First-principles data

r²SCAN+rVV10 run on Fd-3m ZnAl2O4(111) on R-3 La4Ti3O12(0001) finished: shortest nearest-neighbour distance across the interface = 1.81 angstrom
r²SCAN+rVV10 run on body-centered cubic K(111)/zircon GdVO₄(100) junction finished: shortest nearest-neighbour distance across the interface = 2.56 angstrom, interface dipole potential = -2.32 eV
r²SCAN+rVV10 run on body-centered cubic Mo(100)/anti-Ruddlesden-Popper Na₄OI₂(001) junction finished: shortest nearest-neighbour distance across the interface = 2.99 angstrom, interface dipole potential = 1.53 eV
r²SCAN+rVV10 run on Cmcm LaRh(010) on I4/m Ba2CaWO6(112) finished: shortest nearest-neighbour distance across the interface = 2.49 angstrom, interface dipole potential = 0.394 eV
r²SCAN+rVV10 run on Pm-3m YAg(100) on I41/amd In2S3(001) finished: shortest nearest-neighbour distance across the interface = 2.64 angstrom, interface dipole potential = -1.27 eV
r²SCAN+rVV10 run on orthorhombic Cu₂GeTe₃(010)/cubic ZnTe(110) junction finished: shortest nearest-neighbour distance across the interface = 2.56 angstrom, interface dipole potential = -0.387 eV
r²SCAN+rVV10 run on P42/mnm GeO2(100) on Fd-3m Si(100) finished: shortest nearest-neighbour distance across the interface = 1.68 angstrom, interface dipole potential = 1.07 eV
r²SCAN+rVV10 run on Pm-3m TiTc(111) on I4/mmm Ba4Sb2O(001) finished: shortest nearest-neighbour distance across the interface = 2.74 angstrom, interface dipole potential = 1.74 eV
r²SCAN+rVV10 run on face-centered cubic Pt(111)/tetragonal NbAs(001) junction finished: shortest nearest-neighbour distance across the interface = 2.58 angstrom
r²SCAN+rVV10 run on P-3m1 ZrTe2(0001) on Pbcm TlF(001) finished: shortest nearest-neighbour distance across the interface = 3.49 angstrom, interface dipole potential = -0.0706 eV
r²SCAN+rVV10 run on Pnma Co2Si(001) on Fm-3m SrO(100) finished: shortest nearest-neighbour distance across the interface = 1.77 angstrom, interface dipole potential = 3.40 eV
r²SCAN+rVV10 run on chalcopyrite MgGeAs₂(001)/cubic InP(100) junction finished: shortest nearest-neighbour distance across the interface = 2.35 angstrom, interface dipole potential = -0.853 eV
r²SCAN+rVV10 run on cubic NaCl(100)/cubic ZnAl₂O₄(100) junction finished: shortest nearest-neighbour distance across the interface = 2.13 angstrom, interface dipole potential = -2.13 eV
r²SCAN+rVV10 run on monoclinic Ga₂S₃(010)/tetragonal MgSiAs₂(110) junction finished: shortest nearest-neighbour distance across the interface = 2.28 angstrom
r²SCAN+rVV10 run on hexagonal NbN(101̄0)/tetragonal InGaAs₂(001) [zincblende (100)] junction finished: shortest nearest-neighbour distance across the interface = 1.97 angstrom, interface dipole potential = 0.53 eV
r²SCAN+rVV10 run on cubic InSb(100)/tetragonal HgCdTe₂(001) [zincblende (100)] junction finished: smallest atom-to-atom distance between the two slabs = 2.76 angstrom